According to DFT-HSE06, the (110) surface of Gd3CuO6 in P-1 (5.9 Å film) (remark: doubtful: the cells may differ in a second way, such as a distortion that only some of them made, so their differences needn't come from the stated change) has a theoretical E_g of 2.27 eV.
At the DFT-r2SCAN level, thiospinel CuTi2S4 in Fd-3m shows a Fermi-level DOS projected onto Cu 3d orbitals (per eV per Cu atom) of 0.071, a Fermi-level DOS projected onto Ti 3d orbitals (per eV per Ti atom) of 1.29 and a Fermi-level DOS projected onto S 3p orbitals (per eV per S atom) of 0.090.
At the r²SCAN+U shifted to the HSE06 gap level, RbVF4 in C2/c shows a long-wavelength limit of the optical refractive index n_∞ of 1.52, an optical permittivity ε_opt of 2.30, a refractive index at 589 nm of 1.53, an optical anisotropy Δn in the long-wavelength limit of 0.034, a birefringence Δn at 589 nm of 0.028 and a constringence of 35.
According to r²SCAN+U, RbMnW2O8 in C2/m has a theoretical E_g of 1.93 eV.
According to DFT-r2SCAN, Na3Li2ReO6 in C2/m has a ΔE(VB1–VB2) of 0.08 eV.
At the r²SCAN+rVV10 with HSE06 band edges level, tetragonal KN3(100) on top of tetragonal ZrO2(101) shows an E_v(KN3) - E_v(ZrO2) of 0.838 eV and an E_c(KN3) - E_c(ZrO2) of 0.666 eV.
At the DFT-r2SCAN level, Sc8CoAu2 in C2/m shows a mean Bader charge on scandium atoms of 1.28 e, a mean Bader charge on cobalt atoms of -3.65 e and a mean Bader charge on gold atoms of -3.31 e.
According to PBEsol+DMFT, TaNb2Si3Ge3 in C2 has a maximum long-time d-shell magnetic moment in the paramagnetic phase of 0.073 Bohr magnetons, a maximum instantaneous local moment of a d shell of 1.718 Bohr magnetons and a ratio of the quasiparticle effective mass to the band mass of 1.047.